Formula & Space group & Case & Functional & Remark & Result & expt. \\
\hline
LiScAs2O7 & C2 & - & HSE06 & - & calculated VBM–CBM gap 5.58 eV & - \\
C & R-3m & freestanding sheet, 2 layers thick & rev-vdW-DF2 & - & cleaving energy 0.39 J/m² & - \\
Na2NiS2 & Ibam & double counting: following, kelvin: 600 & PBEsol+DMFT at 600 K, paramagnetic & - & calculated energy gap of the paramagnetic state from dynamical mean-field theory 0.0 eV; DMFT mass enhancement 1.7; coefficient of the T-linear electronic heat capacity per formula unit in DMFT 21.8 mJ/(mol K²); maximum single-axis long-lived local moment of the paramagnetic phase from DMFT 0.5 μB; largest DMFT instantaneous local moment m_inst along the spin quantisation axis 1.14 μB & - \\
Hf2W3NiSi3 & Amm2 & - & r²SCAN & - & ρ 12.83 g/cm³; cohesive energy per atom 6.65 eV atom⁻¹; total density of states (TDOS) at EF 0.322 per eV per atom & - \\
3R-MoS2 & R3m & freestanding sheet, 3 layers thick & PET-OMat-S+D3(BJ) (machine-learned potential) & - & cleaving energy 0.49 J/m² & - \\
LaTe & Fm-3m & on the lattice of InTe & PBEsol & - & λ 0.370; mean free path le of conduction electrons at room temperature 7.928 nm & - \\
TaO2(ClO2) & P21/m & - & r2SCAN+rVV10 & without LO-TO splitting & ω_max(Γ) 942 cm^-1 & - \\
GeF2 & P4_12_12 & - & PBE & - & formation energy from the elements -2.09 eV atom⁻¹ & GeF2 (P212121): formation enthalpy -157.35 kcal/mol (298 K) \\
LiFe2As2 & P4mm & - & HSE06 & - & calculated VBM–CBM gap 0.00 eV & - \\
Li2SiTe3 & Cmc2_1 & - & r2SCAN+rVV10 & - & ρ 4.00 g/cm³; energy relative to competing phases 33 meV/atom; cohesive energy per atom 3.20 eV atom⁻¹ & - \\
CaPt6B2 & Cmcm & - & PBE & - & ρ 13.35 g/cm³; energy relative to competing phases 126 meV/atom; cohesive energy per atom 5.69 eV atom⁻¹; total density of states (TDOS) at EF 0.48 per eV per atom & - \\
PtSiS & P2_1/c & - & r²SCAN & - & largest principal value of the r2SCAN BTE lattice thermal conductivity tensor at room temperature 33.10 W/m-K; thermal-conductivity-weighted median phonon mean free path at room temperature from r2SCAN BTE calculations 221.3 nm; average lattice thermal conductivity κL at room temperature without isotope scattering (Boltzmann transport equation, r2SCAN) 28.69 W/m-K; four-phonon (4ph) share of scattering among the phonons responsible for heat transport at room temperature from the Peierls–Boltzmann equation in r2SCAN 3 % & - \\
La2NiAu & Amm2 & - & r²SCAN & - & compression modulus 63 GPa & - \\
ZrBr2Cl & C2/m & - & optB86b-vdW & - & magnetic moment 0.00 Bohr magnetons per atom & - \\
YSc2InN4 & I4/mmm & under +4.5% shear between [110] and [001] & r²SCAN & - & softest optical mode frequency at q = 0 (negative if unstable) 133.6 cm^-1 & - \\
Na2Te & Fm-3m & - & PBEsol & - & cell length a 7.252 Å; ρ 3.022 g/cm³; mean distance to the closest neighbouring atom 3.140 Å; mean Na–neighbor distance (4 nearest neighbors) 3.140 Å & a = 7.329 Å (antifluorite), density 2.9 g/cm³ \\